First-principles data

SmMg3Bi (space group #129) | r²SCAN | unit cell volume 256.2 Å³ | number of atoms in the cell 10
BaFe(SO4)2 (space group P-1) | r2SCAN+U | volume of the conventional unit cell (12 atoms) 163.9 Å³
Ag3NbSe4 (space group #215) | r2SCAN+rVV10 | unit-cell volume (Z = 1) 230.0 Å³ | volume per atom 28.75 Å³
AgMnO3 (space group #2) | r2SCAN+U | volume of the conventional unit cell (Z = 2) 112.3 Å³
Co2NiSi6 (space group #164) | LDA | unit cell volume (Z = 1) 111.6 Å³ | volume per atom 12.40 Å³
TlCaI3 (space group #12) | r²SCAN | volume of the unit cell 907.2 Å³ | number of atoms in the cell 20
Lu2IrPd (space group #225) | GGA-PBEsol | unit cell volume (16 atoms) 299.5 Å³ | volume per atom 18.72 Å³
Mg3SnTe4 (space group #166) | MACE-MPA-0 (machine-learned potential) | unit cell volume (hexagonal axes) 679.6 Å³ | number of atoms in the cell 24 | volume per atom 28.32 Å³
ZrCl3 (space group #162) | PBE+D3(BJ) | unit cell volume 192.8 Å³ | number of formula units Z 2
BaPt(CN)4 (space group #123) | r²SCAN | volume of the unit cell (Z = 1) 214.1 Å³
CaLa3Pt2 (space group #26) | PET-OMat-S (machine-learned potential) | cell volume 345.3 Å³ | number of atoms in the cell 12
HfTaC (space group P3m1) | GGA-PBE | unit cell volume 45.10 Å³ | number of atoms in the cell 3 | volume per atom 15.03 Å³
Sn2Bi2Te2S3 (space group Cm) | HISS | volume of the conventional unit cell 566.4 Å³ | number of formula units Z 2
Ge3Si (space group #156) | r²SCAN | unit cell volume 88.12 Å³ | number of formula units Z 1
Ge2Zn2S3Te (space group #8) | GGA-PBEsol | unit-cell volume 328.7 Å³ | number of atoms in the cell 16 | volume per atom 20.55 Å³
Mn3Ge (space group #221) | PET-OMat-S (machine-learned potential) | volume of the conventional unit cell (4 atoms) 48.88 Å³
Mg3RuPd2Ge3 (space group P-62m) | HSE | unit cell volume (Z = 1) 143.8 Å³
tetragonal Sr2NiMoO6 | GGA-PBEsol | volume of the conventional unit cell 238.0 Å³ | number of formula units Z 2
C15 HfCo2 | r2SCAN-L | cell volume V 332.9 Å³ | number of formula units Z 8
Sr3SnO (space group #194) | HSE | unit cell volume (Z = 2) 280.1 Å³
NaHf8Cu4Si8As4Te2Se2Cl (space group #129) | r2SCAN+rVV10 | conventional cell volume (Z = 2) 1070 Å³
hexagonal Ni3Sn | r²SCAN | unit cell volume (8 atoms) 100.3 Å³
CsLi4I3Cl2 (space group #115) | r2SCAN+rVV10 | volume of the conventional unit cell (10 atoms) 282.3 Å³
YSc3GaN5 (space group #8) | GGA-PBEsol | unit cell volume 231.7 Å³ | number of atoms in the cell 20